{"formula": "CsAuZnTe2", "sg": "Cmme", "xc": "PET-MAD-S 1.6 (machine-learned potential)", "unit cell volume (Z = 4) [Å³]": 696.4, "volume per atom [Å³]": 34.82}
{"formula": "tetragonal La4Pt6ZnHgSn8", "sg": "I-42m", "xc": "optPBE-vdW", "unit cell volume [Å³]": 955.0, "number of formula units Z": 2, "volume per atom [Å³]": 23.88}
{"formula": "rhombohedral NaLiSn2Br6", "sg": "R3", "xc": "r2SCAN+D3(BJ)-ATM", "unit cell volume (hexagonal axes) [Å³]": 931.8, "number of formula units Z": 3, "volume per atom [Å³]": 31.06}
{"formula": "hexagonal ZrLiSi", "sg": "P-6m2", "xc": "DFT-LDA", "unit cell volume (3 atoms) [Å³]": 46.14}
{"formula": "monoclinic ZrPt2NiGe4", "sg": "Pm", "xc": "GGA-PBE", "unit cell volume (8 atoms) [Å³]": 138.4}
{"formula": "monoclinic TlCrSnS4", "sg": "Pm", "xc": "r2SCAN+rVV10", "unit cell volume [Å³]": 169.5, "number of atoms in the cell": 7}
{"formula": "tetragonal WSi", "sg": "P4/nmm", "xc": "PET-MAD-S 1.6 (machine-learned potential)", "unit cell volume [Å³]": 55.71, "number of atoms in the cell": 4}
{"formula": "cubic In3GaP4", "sg": "I-43m", "xc": "GGA-PBE", "unit cell volume (16 atoms) [Å³]": 332.4, "volume per atom [Å³]": 20.78}
{"formula": "trigonal Ba2CaO3", "sg": "P-3m1", "xc": "r2SCAN meta-GGA", "unit cell volume [Å³]": 111.7, "number of atoms in the cell": 6}
{"formula": "LiBiHf2O6", "sg": "P4/mmm", "xc": "SevenNet-0 (machine-learned potential)", "unit cell volume [Å³]": 137.2, "number of formula units Z": 1}
{"formula": "ullmannite-type IrBiSe", "xc": "r2SCAN+D3(BJ)-ATM", "unit cell volume [Å³]": 252.8, "number of formula units Z": 4}
{"formula": "cubic TiIrCoRu", "sg": "F-43m", "xc": "r2SCAN meta-GGA", "unit cell volume [Å³]": 226.8, "number of atoms in the cell": 16, "volume per atom [Å³]": 14.18}
{"formula": "Zr12TiSn3O32", "sg": "I-43m", "xc": "r2SCAN meta-GGA", "unit cell volume [Å³]": 1071, "number of atoms in the cell": 96}
{"formula": "trigonal EuIr2P2", "sg": "P3221", "xc": "r2SCAN meta-GGA", "unit cell volume (15 atoms) [Å³]": 273.4, "volume per atom [Å³]": 18.23}
{"formula": "hexagonal KNbCl3", "sg": "P63/mmc", "xc": "r2SCAN meta-GGA", "unit cell volume (Z = 2) [Å³]": 258.7}
{"formula": "La3CSb", "sg": "Pm-3m", "xc": "r2SCAN-L", "unit cell volume [Å³]": 138.8, "number of formula units Z": 1, "volume per atom [Å³]": 27.76}
{"formula": "tetragonal manganese gallium nitride", "sg": "P4/mmm", "xc": "r2SCAN meta-GGA", "unit cell volume (5 atoms) [Å³]": 61.30}
{"formula": "monoclinic NaCu7O4", "sg": "C2/m", "xc": "GGA-PBE", "unit cell volume (24 atoms) [Å³]": 341.4, "volume per atom [Å³]": 14.22}
{"formula": "orthorhombic Ta2VN3", "sg": "Immm", "xc": "MACE-MPA-0 (machine-learned potential)", "remark": "doubtful: it relaxed to a cell whose proportions differ from the given one's by over 8%", "unit cell volume (12 atoms) [Å³]": 122.0}
{"formula": "orthorhombic BaAgO2", "sg": "Cmmm", "xc": "HSE06 hybrid DFT", "unit cell volume [Å³]": 133.8, "number of formula units Z": 2}
{"formula": "tetragonal ScTaRh2", "sg": "P4/mmm", "xc": "r2SCAN meta-GGA", "unit cell volume [Å³]": 64.44, "number of formula units Z": 1, "volume per atom [Å³]": 16.11}
{"formula": "Cs4RuO4", "sg": "C2/m", "xc": "r2SCAN+rVV10", "unit cell volume [Å³]": 427.5, "number of atoms in the cell": 18}
{"formula": "tetragonal B2AlSb3", "sg": "I-4m2", "xc": "PET-OMat-S (machine-learned potential)", "unit cell volume [Å³]": 264.8, "number of formula units Z": 2}
{"formula": "orthorhombic In2CuCrS4", "sg": "Amm2", "xc": "r2SCAN meta-GGA", "unit cell volume [Å³]": 359.8, "number of atoms in the cell": 16}
{"formula": "monoclinic Pd3PtGe", "sg": "Pm", "xc": "r2SCAN meta-GGA", "unit cell volume (5 atoms) [Å³]": 79.32, "volume per atom [Å³]": 15.86}
{"formula": "cubic Zr3Pt2Al", "sg": "Fd-3m", "xc": "r2SCAN meta-GGA", "unit cell volume [Å³]": 1805, "number of atoms in the cell": 96}
{"formula": "triclinic CsAgHg2Si2Te6", "sg": "P-1", "xc": "r2SCAN+rVV10", "unit cell volume [Å³]": 821.3, "number of formula units Z": 2}
{"formula": "hexagonal RbScO2", "sg": "P63/mmc", "xc": "r2SCAN meta-GGA", "unit cell volume [Å³]": 117.0, "number of formula units Z": 2}
{"formula": "K3Mn2Br8", "sg": "R-3m", "xc": "r2SCAN+U+rVV10", "unit cell volume (hexagonal axes) [Å³]": 1301, "number of formula units Z": 3, "volume per atom [Å³]": 33.37}
{"formula": "rhombohedral InAl3BAs5", "sg": "R3m", "xc": "GGA-PBEsol", "unit cell volume (hexagonal axes) [Å³]": 663.0, "number of formula units Z": 3, "volume per atom [Å³]": 22.10}
{"formula": "cubic Li2AuSn", "sg": "F-43m", "xc": "r2SCAN meta-GGA", "unit cell volume [Å³]": 274.2, "number of formula units Z": 4, "volume per atom [Å³]": 17.14}
{"formula": "RbWCl6", "sg": "R-3m", "xc": "GGA-PBEsol", "unit cell volume (hexagonal axes, Z = 3) [Å³]": 662.1}